Simulation summary

Sc6Pd5Cu (Immm) was studied in r2SCAN meta-GGA (remark: metallic, and in good metals electrons carry most of the heat), where its B/G ratio equals 2.99, its vl equals 5.00 km/s, its transverse acoustic velocity equals 2.40 km/s, its mean sound speed equals 2.70 km/s, its Debye temperature equals 308 K and its theoretical minimum κL equals 0.80 W/m-K.
chalcopyrite ZnSnN2 (I-42d) (+0.5% (001) biaxial strain) was studied in PET-MAD-S 1.6 (machine-learned potential), where its V/N equals 13.5 Å³ per atom.
Interstitial Ta (Ta_i) in Ag2Ta4O11 (R-3c) was studied in r2SCAN with HSE06 band edges (remark: further charges may be stable), where its transition level (5+/4+) above Ev equals 2.69 eV, its transition level (5+/4+) below Ec equals 1.44 eV, its transition level (4+/3+) above Ev equals 2.87 eV, its transition level (4+/3+) below Ec equals 1.26 eV, its triple donor level (3+/2+) above Ev equals 3.44 eV and its triple donor level (3+/2+) below Ec equals 0.69 eV.
AuRhS2 (R-3m) was studied in HSE06 + spin-orbit coupling, where its thermopower S (undoped, T = 900 K) equals -459 μV/K.
Within r2SCAN+rVV10, MnNi2Bi (P4/mmm) is found to have a V/N of 14.7 Å³ per atom.
Within r2SCAN meta-GGA, BaWN3 (P1) is found to have a first-neighbor distance r(N–N) of 1.46 Å, a minimum W–N interatomic distance of 1.77 Å and a minimum Ba–N interatomic distance of 2.67 Å.
Within DFT (PBEsol), SnGePb6 (Pmm2) is found to have a calculated band gap Eg of 0.00 eV.
YAgSn (P6_3mc) was studied in r2SCAN meta-GGA, where its plasma energy ħω_p equals 1.80 eV, its vF,rms equals 4.93 ×10⁵ m/s, its ρλ equals 83.6 ×10⁻¹⁶ Ω m², its plasma frequency along the direction where it is lowest equals 1.23 eV, its largest intraband plasma frequency equals 2.02 eV and its figure of merit ρλ along the optimal transport axis equals 68.7 ×10⁻¹⁶ Ω m².